crystal; symmetry; system; observed; functional; result
rhombohedral Al2B2Be7O15Si; R3m, #160; temperature: 300, grain: 20; -; Boltzmann equation in PET-MAD, on a structure that the potential relaxed and DFT didn't; direction-averaged κ_L for 20 nm grains at 300 K from the phonon BTE with an MLIP 6.33 W/(m K)
orthorhombic NiPd4Pt2; Cmmm, #65; -; -; DFT-r2SCAN; "reflectance (λ = 450 nm) 68 %; reflectance (λ = 550 nm) 72 %; reflectance (λ = 633 nm) 76 %; reflectance (λ = 650 nm) 76 %"
orthorhombic AmBr3Tl; Cmcm, #63; -; -; r2SCAN+rVV10; magnetic moment at the Am site 6.59 Bohr magnetons
rhombohedral CsMnBr3 (cesium manganese bromide); R-3m, #166; -; CsMnBr3 (CsNiCl3 type, P63/mmc): ordered moment = 3.5 μB (for Mn, 4.5 K); DFT-HSE06; maximum absolute local magnetic moment on Mn (atomic-sphere integration) 4.54 Bohr magnetons